First-principles data

r2SCAN gives As$_7$C$_8$ReTi$_{16}$ (space group P$\bar{6}$m2) a unit-cell volume of 423.7 Å³, a number of formula units Z of 1 and a volume per atom of 13.24 Å³.